Simulation summary

r2SCAN run on Hf2InC MAX phase, dilute solid solution of magnesium (remark: it replaces In; with a chemical potential of -0.94 eV for the replaced atom) finished: heat of solution with respect to the pure elemental solute = 0.10 eV
r2SCAN with spin–orbit coupling run on LiDyGe in P-62m (remark: The undoped crystal's own electrons and holes change the coefficient by 10 μV/K or more up to 10²⁰ per cm³ at 300 K, up to 10²⁰ at 600 K and up to 10²¹ at 900 K, and the second set's often at heavier doping and lower temperature too. Those values, of which some even have their sign reversed, hang on the overlap, and on giving electrons and holes the same relaxation time. r2SCAN can close a real gap. In the DFT code and without spin-orbit coupling, HSE06 gives these bands no gap) finished: σa/τ (undoped, 300 K) = 5.1 ×10¹⁸ per Ω m s, σa/τ (undoped, 600 K) = 7.2 ×10¹⁸ per Ω m s, σa/τ (undoped, 900 K) = 9.3 ×10¹⁸ per Ω m s, relaxation-time-normalized electrical conductivity of the undoped crystal parallel to the c axis at 300 K = 23 ×10¹⁸ per Ω m s, relaxation-time-normalized electrical conductivity of the undoped crystal parallel to the c axis at 600 K = 35 ×10¹⁸ per Ω m s, relaxation-time-normalized electrical conductivity of the undoped crystal parallel to the c axis at 900 K = 48 ×10¹⁸ per Ω m s